DFT results

Task: estimate the HSE06 result for Gd2PuO6 (P-3m1).
Answer: calculated band-gap energy 1.57 eV

Q: What does HSE06 give for Tl2Cu(SeO4)2·6H2O (P21/c)?
A: The calculated Eg^dir is 4.26 eV and the calculated E_gap with SO coupling is 4.22 eV.

Q: What does r²SCAN give for amorphous boron titanium silicon aluminum oxide (B0.62Ti0.17Si0.15Al0.06O1.66) (remark: a learned potential made the glass)?
A: The static relative permittivity εr is 5.405.

Q: What does HSEsol+SOC give for LaCoBN (P4/nmm)?
A: The DOS near EF (about ±0.2 eV) is 0.142 states/eV per atom.

Q: What does r²SCAN+rVV10 give for C11H17N3O4S (P-1)?
A: The C 2p electron count per atom (filled states) is 2.6, the VBM-referenced center of mass of the occupied C 2p partial DOS is -5.57 eV, the H 1s electron count per atom (filled states) is 0.6, the VBM-referenced center of mass of the occupied H 1s partial DOS is -6.17 eV, the O 2p electron count per atom (filled states) is 4.4 and the VBM-referenced center of mass of the occupied O 2p partial DOS is -4.72 eV.

Task: estimate the r²SCAN with HSE06 band edges result for Zr on Sc's site in spinel MgSc2Se4 (Fd-3m).
Answer: ZPL energy for hole capture by the 0 charge state 1.74 eV, relaxation energy for hole capture in charge state 0 0.23 eV, ⟨ħω⟩ (h⁺ capture, initial q = 0) 30 meV, lower limit of the Huang-Rhys parameter for hole capture at q = 0 7.5, classical energy barrier for hole capture by multiphonon emission at charge 0 2.50 eV and PL peak position for radiative hole capture by the 0 charge state 1.51 eV

Q: What does r²SCAN give for Ba3ZnTiWO9 (P6_3mc)?
A: The highest longitudinal-optic (LO) polar mode frequency is 827 cm^-1.

Q: What does r²SCAN+rVV10 give for TlBr (Cmcm)?
A: The Tl 6s electron count per atom (filled states) is 1.9, the VBM-referenced center of mass of the occupied Tl 6s partial DOS is -3.82 eV, the Tl 6p electron count per atom (filled states) is 0.9, the Br 4p electron count per atom (filled states) is 5.4 and the VBM-referenced center of mass of the occupied Br 4p partial DOS is -1.83 eV.

Task: estimate the SOGGA result for neutral Te on the Hg site (site 2 of 2) in ordered Cd0.6Hg0.4Te (Cm) (30 atoms per supercell, pure elements as reference) (remark: doubtful: it includes the strain energy of another functional's geometry).
Answer: ΔEf 1.45 eV

Q: What does r²SCAN give for Ca2Au3Ga5 (Cmc2_1)?
A: The minimum Au–Ga interatomic distance is 2.59 Å, the nearest-neighbour spacing d(Ga–Ga) is 2.63 Å, the minimum Ca–Au interatomic distance is 2.99 Å and the minimum Ca–Ga interatomic distance is 3.04 Å.

Task: estimate the HSE06+SOC result for conduction electrons in AgNbTeO6 (P-31c).
Answer: thermopower at 600 K for a doping level of 1e+18 cm⁻³ -612 μV K⁻¹, thermopower at 600 K for a doping level of 1e+19 cm⁻³ -414 μV K⁻¹, thermopower at 600 K for a doping level of 1e+20 cm⁻³ -223 μV K⁻¹ and thermopower at 600 K for a doping level of 1e+21 cm⁻³ -59 μV K⁻¹

Task: estimate the r²SCAN result for SrCu5P2 (Immm).
Answer: average Bader volume per Sr atom 17.0 Å^3, average Bader volume per Cu atom 13.4 Å^3 and average Bader volume per P atom 17.9 Å^3